DFT results

Crystal  Symmetry  Method  Result
ZrGe2  P6222  DFT-PBEsol  cell volume V (9 atoms) 158.9 Å³; volume per atom 17.66 Å³
BaLi2SiTe3Se  Cm  vdW-DF2  cell volume V 522.4 Å³; number of formula units Z 2
MgCo2F6  P-31m, trigonal  DFT-PBEsol  cell volume V 98.74 Å³; number of atoms in the cell 9
Sn4GeTe4Se  R3m, rhombohedral  r2SCAN+rVV10  cell volume V (hexagonal axes) 899.7 Å³; number of formula units Z 3; volume per atom 29.99 Å³
B2 ScRu  Pm-3m, cubic  DFT-HSE06  cell volume V 32.41 Å³; number of atoms in the cell 2
CsNa2As  Fm-3m, cubic  DFT-HSE06  cell volume V 461.0 Å³; number of formula units Z 4
InGa3SbP3  R3m, rhombohedral  GFN1-xTB (tight binding)  cell volume V (hexagonal axes) 586.2 Å³; number of atoms in the cell 24
AgAlTe2  I-42d, tetragonal  DFT-PBEsol  cell volume V (Z = 4) 477.0 Å³